Computed values

Zn4Au3Pd [Pmma] | r²SCAN | average imaginary part of the interband relative permittivity (800–2500 nm) 18
Pb2O(SO4) [C2/m], holes | r2SCAN + SOC | (PF/τ)_max (300 K) 16 ×10¹⁰ W/(m K² s) | (PF/τ)_max (600 K) 26 ×10¹⁰ W/(m K² s) | (PF/τ)_max (900 K) 31 ×10¹⁰ W/(m K² s)
MgCo2(PO4)2 [P21/c], (001) surface, ending in half a plane of Mg over O | r2SCAN+U | theoretical Eg,surf 3.03 eV
V4Al2O13 [C2/m] | r2SCAN+U | K0 158 GPa
PdCa6O8 [Fm-3m] | r²SCAN | mean atomic volume 14.0 Å^3/atom
Na2SiO2(OH)2·5H2O [P21] | r2SCAN+rVV10 | C11 59.2 GPa | C12 26.3 GPa | C13 25.4 GPa | C22 67.1 GPa | C23 26.2 GPa | C33 60.4 GPa
AuCo4Ta [F-43m] | r²SCAN | minimum Co–Co interatomic distance 2.37 angstrom | minimum Ta–Co interatomic distance 2.79 angstrom | minimum Co–Au interatomic distance 2.80 angstrom
CoNi2AuN [P4/mmm] | r²SCAN (remark: metallic, and in good metals electrons carry most of the heat) | bulk modulus divided by modulus of rigidity 2.82 | longitudinal elastic wave velocity (vl) 5.25 km/s | sound velocity vT (shear mode) 2.57 km/s | average speed of sound 2.89 km/s | Debye temperature 385 K | theoretical minimum κL 1.2 W/m-K